Simulation summary

KGdPdO3 (C2/m, no. 12) | DFT (r2SCAN) | energy above hull (E_hull): 6 meV per atom | cohesive energy Ec: 5.08 eV atom⁻¹ | ρ_calc: 6.44 g/cm³
AlB4As3P2 (Fmm2, no. 42) | GFN1-xTB (tight binding) (remark: doubtful: it relaxed to a cell whose proportions differ from the given one's by over 8%) | density of states within about 0.2 eV of the Fermi energy: 0.130 states/eV per atom
Au3BS3 (P-3m1, no. 164), (0001) surface | r2SCAN+rVV10 | γ_surf: 0.13 J/m2
PbHfS3 (Pnma) | r2SCAN+rVV10 | energy above hull (E_hull): 0.0 meV per atom | cohesive energy Ec: 5.17 eV atom⁻¹ | ρ_calc: 6.81 g/cm³ | formation energy per atom including spin-orbit coupling: -1.321 eV atom⁻¹; vs experiment: density = 6.84 g/cm³ (orthorhombic, X-ray density)
Aurivillius-phase Bi2W2O9 (Pbcn, no. 60), N-for-O substitution, Wyckoff 8d, x = 0.09, y = 0.47, z = 0.99, optimal growth conditions for forming this defect | r2SCAN with HSE06 band edges | E_form at the VBM (q = +3): -0.37 eV | E_form at the VBM (q = +2): 0.46 eV | E_form at the VBM (q = 0): 3.29 eV | E_form at the VBM (q = -1): 4.48 eV
Y3Rh2Sn4 (C2/m, no. 12) | DFT (r2SCAN) | formation energy: -0.81 eV atom⁻¹
cubic LiZn(100) on a tetragonal Cu2ZnSiTe4(001) substrate | r2SCAN+rVV10 | shortest interfacial contact distance: 2.44 Å | interfacial dipole: -0.59 eV
RbGdSe2 (P6_3/mmc, no. 194) | r2SCAN+rVV10 | energy above hull (E_hull): 0.0 meV per atom | cohesive energy Ec: 4.64 eV atom⁻¹ | ρ_calc: 5.41 g/cm³
BiAsS3 (Pna2_1, no. 33), (100) surface | DFT (r2SCAN) | γ_surf: 0.15 J/m2
Ca2Ir4SnGe3 (P-4m2, no. 115) | DFT (r2SCAN) (remark: metallic, and in good metals electrons carry most of the heat) | Pugh's ratio B/G: 3.35 | longitudinal elastic wave velocity (vl): 4.35 km s⁻¹ | vt: 2.01 km s⁻¹ | vm: 2.27 km s⁻¹ | Debye temperature TD: 254 K | glass limit of κ_lat: 0.66 W m-1 K-1
PdPt14As (Amm2) | DFT (r2SCAN) | zz component of the As electric-field-gradient tensor in its principal axis system: 3.03 ×10²¹ V/m² | EFG asymmetry parameter η at the As site: 0.48 | abs(CQ) for As: 22.8 MHz | highest As NQR frequency: 11.8 MHz
Pb2SnS3 (Pmmn), (010) surface, 18.6 Å film | revTPSS | surface EA: 3.03 eV
rhombohedral Ga7Te10(01-12)/rhombohedral BaTiO3(11-20) junction | r2SCAN+rVV10 with HSE06 band edges | ΔEv (Ga7Te10 relative to BaTiO3): 2.34 eV | ΔEc (Ga7Te10 relative to BaTiO3): 0.16 eV
Pb8Te (I4/mmm, no. 139) | DFT (r2SCAN) | Fermi-level density of states: 0.53 per eV per atom
Mo3Co2Cu3 (R32, no. 155), fixed Mo3Rh2Cu3 cell | MACE-MPA-0 (machine-learned potential) | B0: 128 GPa
MgZnAg4Si2S8 (Amm2, no. 38) | B1WC | median optical transition energy E_med: 7.205 eV
ZrTiCoPd (P4mm, no. 99) | MS-PBEl (remark: doubtful: it includes the strain energy of another functional's geometry) | formation energy: -0.50 eV atom⁻¹
PdCu4Al2 (I4/mmm, no. 139) | DFT (r2SCAN) | reflectivity (450 nm): 45 % | reflectivity (550 nm): 65 % | reflectivity (633 nm): 78 % | reflectivity (650 nm): 80 %
NiRh2Pd (P4/mmm, no. 123) | DFT (r2SCAN) | interband part of Im ε(ω) at a photon energy of 3 eV: 12 | interband part of Im ε(ω) at a photon energy of 5 eV: 4.2
CaLaGa2 (Amm2, no. 38) | DFT (r2SCAN) | second-order elastic constant C11: 91.1 GPa | second-order elastic constant C12: 25.1 GPa | second-order elastic constant C13: 32.1 GPa | second-order elastic constant C22: 83.0 GPa | second-order elastic constant C23: 35.9 GPa | second-order elastic constant C33: 66.4 GPa
SrB2ZrS3O3 (P1, no. 1) | DFT-PBEsol (remark: without LO-TO splitting) | highest Γ-point phonon frequency: 1222 cm⁻¹
Sr2SiS4 (P21/m), S vacancy, site 4f at 0.01 0.5 0.74 | DD-RSH-CAM (remark: further charges may be stable; By its imaginary polar vibration the perfect crystal would distort at 0 K, and these numbers are for the undistorted form) | trap level Et − Ev (+2/0): 2.42 eV | trap depth Ec − Et (+2/0): 2.37 eV
YCoSn (Pnma) | DFT (r2SCAN) | second-order elastic constant C11: 132 GPa | second-order elastic constant C12: 40.6 GPa | second-order elastic constant C13: 49.9 GPa | second-order elastic constant C22: 169 GPa | second-order elastic constant C23: 54.8 GPa | second-order elastic constant C33: 115 GPa
Rb2ReBr5Cl (I4mm, no. 107) | r2SCAN+rVV10 shifted to the HSE06 gap | direct absorption onset at α = 1 μm⁻¹: 3.08 eV | calculated absorption onset relative to the band gap: 0.42 eV | direct absorption onset at α = 10 μm⁻¹: 3.13 eV | α_direct at λ = 589 nm: 0.00 per μm | ideal solar cell efficiency η (thickness L = 0.5 μm, direct absorption): 2.8 %
Ra2CdAs2 (Cmc2_1, no. 36) | r2SCAN+rVV10 | zz component of the Cd electric-field-gradient tensor in its principal axis system: -5.76 ×10²¹ V/m² | EFG asymmetry parameter η at the Cd site: 0.74
Ti5Os4Be (P4/mmm, no. 123) | DFT (r2SCAN) | Fermi-level density of states: 0.15 per eV per atom
Sr2AuGaN (P2_1/m, no. 11) | DFT (r2SCAN) | per-atom electron population of the occupied Au(5d) states: 9.7 | centroid of the occupied Au 5d PDOS (EF = 0): -4.69 eV | per-atom electron population of the occupied Ga(4s) states: 1.4 | centroid of the occupied Ga 4s PDOS (EF = 0): -5.80 eV | per-atom electron population of the occupied Ga(4p) states: 2.0 | centroid of the occupied Ga 4p PDOS (EF = 0): -2.91 eV
Y2PdSn2 (C2/m, no. 12) | DFT (r2SCAN) | density of states at the Fermi energy including spin-orbit interaction: 0.54 per eV per atom
tolovkite (IrSbS) (P213), holes | HSE06 with spin–orbit coupling | (S²σ/τ)_max at room temperature: 16 ×10¹⁰ W/(m K² s) | (S²σ/τ)_max at T = 600 K: 39 ×10¹⁰ W/(m K² s) | (S²σ/τ)_max at T = 900 K: 55 ×10¹⁰ W/(m K² s)
TmFe4Si2 (Pnnm), (130) surface | DFT (r2SCAN) | E_vac − EF: 4.16 eV
Y2Ni2Pd (Immm) | DFT (r2SCAN) | zz component of the Pd electric-field-gradient tensor in its principal axis system: 11.3 ×10²¹ V/m² | EFG asymmetry parameter η at the Pd site: 0.42 | abs(CQ) for Pd: 180 MHz | highest Pd NQR frequency: 52.4 MHz
NbMoS3Se (P3m1, no. 156), under uniaxial strain of +1.5% in the [11-20] direction | rVV10 | density of states within about 0.2 eV of the Fermi energy: 0.529 states/eV per atom | E(ε) − E(0): 2.031 meV per atom | longitudinal stress in uniaxial tension (+) or compression (−): 2.137 GPa